Computed values

CoPt2In3 in P-3m1, no. 164 / rVV10 (remark: another spin order may be lower) / total spin moment 1.4 μB/formula unit
orthorhombic Sr2Si / DFT-r2SCAN / total spin moment 0.00 μB/formula unit